- D019 yttrium trialuminide [P6_3/mmc]: rVV10 cell volume V 157.6 Å³, number of formula units Z 2
- Mg3ZnSi2O8 [R-3m]: rigid-ion Morse (force field) cell volume V (hexagonal axes, 42 atoms) 403.3 Å³
- Ba2NiAsN [P4/mmm]: DFT-r2SCAN volume of the unit cell (Z = 1) 120.4 Å³, volume per atom 24.08 Å³
- Bi2OTe2 [P4/nmm]: vdW-DF-cx unit cell volume (10 atoms) 278.4 Å³
- Zn5SbTe3Br [P1]: DFT-r2SCAN conventional cell volume 286.4 Å³, number of formula units Z 1
- Hf2NiAu3 [P4mm]: DFT-r2SCAN unit cell volume (Z = 1) 103.6 Å³
- SrPbHg2O2S2 [P3m1]: rev-vdW-DF2 unit cell volume 181.6 Å³, number of atoms in the cell 8
- TiNbCN [P4/mmm]: r2SCAN+D3(BJ) unit cell volume (4 atoms) 41.30 Å³